We ran r2SCAN+rVV10 on C7H7N3O2S in P-1 and found that its hole mass (at 12° from a) is 5.2 m_e, its hole mass (at 20° from [1−10]) is 9.3 m_e and its hole mass (at 11° from the normal to the ab plane) is 20 m_e.

We ran r2SCAN on MgSe2O7 in P-1 and found that its hole mass (at 24° from [1−10]) is 7.4 m_e, its hole mass (at 12° from [111]) is 13 m_e and its hole mass (at 9° from [11−1]) is 17 m_e.

We ran r2SCAN on AgCs3Si4 in Pmmn and found that its hole mass (along c) is 0.20 m_e, its hole mass (along a) is 1.7 m_e and its hole mass (along b) is 36 m_e.

We ran r2SCAN+rVV10 on BaPaRbS4 in I4mm and found that its hole mass (in the ab plane) is 1.2 m_e and its hole mass (along c) is 0.66 m_e.

We ran r2SCAN+rVV10 on Cl8CsOsTl2 in P2/m and found that its hole mass (at 6° from [101]) is 0.71 m_e, its hole mass (along b) is 1.0 m_e and its hole mass (at 4° from [10−1]) is 7.2 m_e.

We ran r2SCAN+U on MnO8SbTi2 in Cmmm and found that its hole mass (along b) is 3.6 m_e, its hole mass (along c) is 4.8 m_e and its hole mass (along a) is 17 m_e.

When K3YSc2S6 in C2/m is calculated with r2SCAN, the hole mass (along a) is 0.58 m_e, the hole mass (along b) is 0.58 m_e and the hole mass (normal to the ab plane) is 4.7 m_e.

We ran r2SCAN on YInGa2S6 in C2/c and found that its hole mass (at 16° from a) is 0.72 m_e, its hole mass (at 16° from the normal to the ab plane) is 3.6 m_e and its hole mass (along b) is 6.2 m_e.

We ran r2SCAN on AcLi3P2 in P-3m1 and found that its hole mass (in the ab plane) is 0.74 m_e and its hole mass (along c) is 0.37 m_e.

When Bi2MgHfO6 in R3 is calculated with r2SCAN, the hole mass (in the ab plane) is 2.3 m_e and the hole mass (along c) is 11 m_e.

When AcNiRuO6 in P312 is calculated with r2SCAN+U, the hole mass (in the ab plane) is 16 m_e and the hole mass (along c) is 18 m_e.

When BaF3 in Pmmn is calculated with r2SCAN, the hole mass (along b) is 3.3 m_e, the hole mass (along c) is 3.8 m_e and the hole mass (along a) is 9.5 m_e.

We ran r2SCAN on Na2Cu2Si4O11 in P-1 and found that its hole mass (along b) is 1.7 m_e and its hole mass (at 9° from the normal to the bc plane) is 29 m_e.

We ran r2SCAN+rVV10 on orthorhombic CuGeO3 and found that its hole mass (along b) is 1.9 m_e, its hole mass (along c) is 3.5 m_e and its hole mass (along a) is 27 m_e.

We ran r2SCAN+rVV10 on Ca2IBr3 in P-3m1 and found that its hole mass (in the ab plane) is 3.0 m_e and its hole mass (along c) is 0.64 m_e.

When C2H3N3O4SZn in P-1 is calculated with r2SCAN+rVV10, the hole mass (along a) is 7.2 m_e and the hole mass (at 3° from the normal to the ac plane) is 45 m_e.